DFT results

compound; symmetry; functional; volume [Å³/atom]
Mn3Ga4; C2/m; r2SCAN; 15.5